DFT results

We ran r²SCAN on Y3RhIn2Al3 (P-62m) and found that its mass density is 5.754 g cm⁻³, its average nearest-neighbour interatomic distance is 2.800 Å, its lattice parameter a is 7.172 Å, its lattice parameter c is 4.406 Å and its average nearest-neighbor distance at the 9-coordinate Rh site is 2.763 Å.
We ran r²SCAN on YVRu2 (Fm-3m) and found that its mass density is 8.80 g cm⁻³, its decomposition energy (negative if stable) is 191 meV per atom, its cohesive energy Ec is 5.50 eV per atom and its DOS at the Fermi level is 0.32 per eV per atom.
When CsK2Nb2O8Y (No. 147) is calculated with r²SCAN, the mass density is 3.96 g cm⁻³, the decomposition energy (negative if stable) is 7 meV per atom and the cohesive energy Ec is 5.86 eV per atom.
When melt-quenched amorphous Sn16.7Zn7.8Ga7.4Zr5.2O62.8 is calculated with r2SCAN+rVV10 (remark: a learned potential made the glass), the ρ is 6.08 g cm⁻³.
When Hf5ZrGa3O3 (Cm) is calculated with r²SCAN, the mass density is 11.15 g cm⁻³, the average nearest-neighbour interatomic distance is 2.435 Å, the lattice parameter a is 5.374 Å, the length of lattice vector b is 9.310 Å, the lattice parameter c is 7.604 Å and the angle between the a and c axes of the conventional cell is 103.6 deg.
When K2ZrV2O8 (P-3) is calculated with r2SCAN+U, the mass density is 2.85 g cm⁻³ and the decomposition energy (negative if stable) is 13 meV per atom.
We ran r2SCAN+rVV10 on chalcopyrite AgGaSe2 (I-42d) and found that its mass density is 5.69 g cm⁻³, its decomposition energy (negative if stable) is -28 meV per atom and its cohesive energy Ec is 3.42 eV per atom. Measurements on it find a density of 5.71 g/cm³ (single crystal) and a cohesive energy of 3.651 eV per atom (mass spectrometry).
We ran r²SCAN on MgSn3N (Pm-3m) and found that its mass density is 6.019 g cm⁻³, its average nearest-neighbour interatomic distance is 2.585 Å, its lattice parameter a is 4.774 Å and its average nearest-neighbor distance at the 2-coordinate Sn site is 2.387 Å.